The (010) surface of Ca2Pd2Ge (space group Fdd2) (ending in half a plane of Ge over Ca) was studied in DFT-r2SCAN, where its outer atoms move out from slab middle (Ge) equals -0.20 Å. Within DFT-r2SCAN, a (010)-oriented intermetallic Sc5Rh2In4 surface (space group Pbam, no. 55) (outermost layer a half-occupied layer of Sc, subsurface In) is found to have an outer atoms move out from slab middle (Sc) of -0.18 Å. Within DFT-r2SCAN, the (100) surface of tetragonal SrTiO3 (space group I4/mcm) (ending in O over SrTiO) is found to have an outer atoms move out from slab middle (O) of -0.25 Å. The (010) surface of orthorhombic Y2W3O12 (space group Pbcn) (ending in 2 O over 2 O, W and 2 W) was studied in DFT-r2SCAN, where its outer atoms move out from slab middle (O) equals -0.05 Å. Within DFT-r2SCAN, a (110)-oriented L21 AlHfNi2 surface (outermost layer AlHfNi2, subsurface AlHfNi2) is found to have an outer atoms move out from slab middle (Ni) of -0.14 Å, an outer atoms move out from slab middle (Hf) of 0.12 Å and an outer atoms move out from slab middle (Al) of -0.03 Å. The (100) surface of half-Heusler NbRuSb (space group F-43m) (ending in half a plane of Ru over NbSb) was studied in DFT-r2SCAN, where its outer atoms move out from slab middle (Ru) equals -0.36 Å. a (111)-oriented B2 CdLa surface (outermost layer a half-occupied layer of Cd, subsurface La) was studied in DFT-r2SCAN, where its outer atoms move out from slab middle (Cd) equals -0.37 Å. a (010)-oriented intermetallic Ca3Zn8 surface (space group Immm, no. 71) (outermost layer Ca3Zn8, subsurface Ca3Zn8) was studied in DFT-r2SCAN, where its outer atoms move out from slab middle (Ca) equals -0.09 Å. Within DFT-r2SCAN, a (100)-oriented defect chalcopyrite Ga2ZnSe4 surface (outermost layer a half-occupied layer of Se, subsurface ZnGa2) is found to have an outer atoms move out from slab middle (Se) of 0.10 Å. Within DFT-r2SCAN, a (100)-oriented tetragonal Fe3B surface (space group I-4, no. 82) (outermost layer Fe, subsurface B) is found to have an outer atoms move out from slab middle (Fe) of -0.24 Å. Within DFT-r2SCAN, a (20-1) slab of barium zinc silicide Ba3Zn4Si2 (space group C2/m, no. 12) (outermost layer Zn, subsurface Ba) is found to have an outer atoms move out from slab middle (Zn) of 0.02 Å. The (110) surface of YbPtSb (space group F-43m) (ending in YbPtSb over YbPtSb) was studied in DFT-r2SCAN, where its outer atoms move out from slab middle (Sb) equals 0.03 Å, its outer atoms move out from slab middle (Pt) equals -0.21 Å and its outer atoms move out from slab middle (Yb) equals 0.07 Å. a (01-1)-oriented C10H18Cu2N4O10 surface (space group P-1, no. 2) (outermost layer H (out of H2O2), subsurface O (out of NHO), H, a half-occupied layer of H, H, N, NH (out of NHO), Cu, HO2 (out of H2O2) and H) was studied in r²SCAN+rVV10, where its outer atoms move out from slab middle (H) equals -0.24 Å. Within DFT-r2SCAN, a (111) slab of nickel nitride Ni8N (space group Fm-3m, no. 225) (outermost layer a half-occupied layer of N, subsurface 4 Ni) is found to have an outer atoms move out from slab middle (N) of -0.18 Å. Within DFT-r2SCAN, a (131)-oriented Sc6C2NS3 surface (space group C2/m, no. 12) (outermost layer 3 Sc, subsurface C2NS3) is found to have an outer atoms move out from slab middle (Sc) of -0.15 Å. Within r²SCAN+rVV10, the (130) surface of SnO (space group Pmn21) (ending in SnO over SnO) is found to have an outer atoms move out from slab middle (O) of -0.18 Å and an outer atoms move out from slab middle (Sn) of 1.09 Å.